Sr3MnN3 (strontium manganese nitride) in Cmcm, no. 63 by r2SCAN → entropy of lattice vibrations at 50 K 15.4 J/(mol K), entropy of lattice vibrations at 100 K 56.0 J/(mol K), entropy of lattice vibrations at 200 K 128.8 J/(mol K), entropy of lattice vibrations at 298 K 184.1 J/(mol K), entropy of lattice vibrations at 600 K 294.7 J/(mol K), entropy of lattice vibrations at 1000 K 380.8 J/(mol K)
bromargyrite (silver(I) bromide) (AgBr) by r2SCAN → entropy of lattice vibrations at 50 K 26.2 J/(mol K), entropy of lattice vibrations at 100 K 54.0 J/(mol K), entropy of lattice vibrations at 200 K 86.6 J/(mol K), entropy of lattice vibrations at 298 K 106.2 J/(mol K), entropy of lattice vibrations at 600 K 140.8 J/(mol K), entropy of lattice vibrations at 1000 K 166.2 J/(mol K); vs measured: standard entropy 107.1 J/(mol K) (bromargyrite, 298 K)
Ca3Pd2 in R-3 by r2SCAN → entropy of lattice vibrations at 50 K 30.0 J/(mol K), entropy of lattice vibrations at 100 K 82.5 J/(mol K), entropy of lattice vibrations at 200 K 156.5 J/(mol K), entropy of lattice vibrations at 298 K 204.0 J/(mol K), entropy of lattice vibrations at 600 K 289.5 J/(mol K), entropy of lattice vibrations at 1000 K 353.0 J/(mol K)
SnMgAsP in I212121, no. 24 by r²SCAN+rVV10 → entropy of lattice vibrations at 50 K 15.6 J/(mol K), entropy of lattice vibrations at 100 K 42.4 J/(mol K), entropy of lattice vibrations at 200 K 90.0 J/(mol K), entropy of lattice vibrations at 298 K 124.4 J/(mol K), entropy of lattice vibrations at 600 K 190.4 J/(mol K), entropy of lattice vibrations at 1000 K 240.8 J/(mol K)